Calculated properties

| crystal | symmetry | theory | result |
|---|---|---|---|
| YAgAl₄Ge₂ (yttrium silver aluminum germanide) | #166 | r2SCAN | unit-cell volume (hexagonal axes, Z = 3) 476.4 Å³; volume per atom 19.85 Å³ |
| Tl₂OsO₆ (thallium osmium oxide) | #136 | r2SCAN | volume of the conventional unit cell 242.1 Å³; number of atoms in the cell 18; volume per atom 13.45 Å³ |
| CuZn₂GaS₄ (copper zinc gallium sulfide) | #82 | r2SCAN+rVV10 | volume of the unit cell (16 atoms) 301.4 Å³ |
| chalcopyrite CuGaSe2 | I-42d | PBEsol | volume of the unit cell (Z = 4) 343.5 Å³ |
| LiPd₂Be₁₃B₂ (lithium palladium beryllium boride) | #38 | r2SCAN | volume of the unit cell (Z = 2) 309.2 Å³ |
| CrNb₄S₈ (chromium niobium sulfide) | #194 | r2SCAN+rVV10 | unit-cell volume (26 atoms) 460.5 Å³; volume per atom 17.71 Å³ |
| Ta-Hf-W-Mo compound TaHfW₄Mo₂ | #115 | PBEsol | unit cell volume (Z = 1) 129.6 Å³ |
| Zn₃MnCr₈Se₁₆ (zinc manganese chromium selenide) | #160 | r2SCAN | unit-cell volume (hexagonal axes) 1770 Å³; number of atoms in the cell 84 |